Computed values

Compound & Space group & Case & Functional & Result \\
\hline
Bi2S3O10 & C2/c & on the lattice of Bi2Se3O10 & PBEsol & calculated direct gap E$_g$,dir 3.474 eV \\
Y$_4$GeAs$_2$Se & P2/m, no. 10 & - & r2SCAN & mean atoms-in-molecules (AIM) basin volume for Y 15.9 Å3; mean atoms-in-molecules (AIM) basin volume for Ge 34.8 Å3; mean atoms-in-molecules (AIM) basin volume for As 33.8 Å3; mean atoms-in-molecules (AIM) basin volume for Se 32.5 Å3 \\
C$_{16}$H$_{24}$CoKO$_{10}$ & R3, no. 146 & - & r²SCAN+rVV10 & m$_e$* 34.00 m₀ \\
TiSc$_{17}$C$_{12}$ & C2, no. 5 & - & PBEsol & electronic density of states near the Fermi level (within about 0.4 eV) 0.667 states/eV per atom \\
Rb2Fe(SO4)2·6H2O & P21/c & - & r²SCAN+U & sulfur 3p occupation number per atom 1.2; occupied S 3p band center relative to the valence band maximum -7.56 eV; oxygen 2p occupation number per atom 5.0; occupied O 2p band center relative to the valence band maximum -4.95 eV \\
CuPt$_6$Rh$_2$ & C2/m, no. 12 & - & r2SCAN & DOS at E$_F$ with SOC 1.19 per eV per atom; E$_{coh}$ (SOC) 5.08 eV atom⁻¹ \\
LiSb$_3$O$_4$Cl$_2$ & Amm2, no. 38 & - & r²SCAN+rVV10 & calculated E$_{gap}$ 2.36 eV \\
Ga$_6$PdGe$_2$ & P-62m, no. 189 & - & r2SCAN & magnitude of e²qQ/h at the Ge site 18.0 MHz; highest ν$_{NQR}$(Ge) 2.99 MHz \\